{"formula": "P1 W1", "sg": "I4₁md, tetragonal", "xc": "GGA-PBEsol", "bulk modulus [GPa]": 261}
{"formula": "KYPt2As2", "sg": "P63/mmc", "xc": "r²SCAN", "bulk modulus [GPa]": 67}
{"formula": "β-LiAl", "sg": "Fd-3m", "xc": "GGA-PBEsol", "bulk modulus [GPa]": 50}
{"formula": "Al3 Pt2", "sg": "P3̄m1, trigonal", "xc": "PET-OMAD-S (machine-learned potential)", "bulk modulus [GPa]": 152}
{"formula": "Ga2 Gd1", "sg": "P6/mmm, hexagonal", "xc": "r²SCAN", "bulk modulus [GPa]": 80}
{"formula": "Al1 As1 In1 P1", "sg": "Pmm2, orthorhombic", "case": "-1.5% (001) biaxial strain", "xc": "GGA-PBEsol", "bulk modulus [GPa]": 75}
{"formula": "Li2CdSiO4", "sg": "C2221", "xc": "MACE-MPA-0+D3(BJ) (machine-learned potential)", "bulk modulus [GPa]": 80}
{"formula": "TaNb2P3", "sg": "C2", "xc": "GGA-PBE", "bulk modulus [GPa]": 194}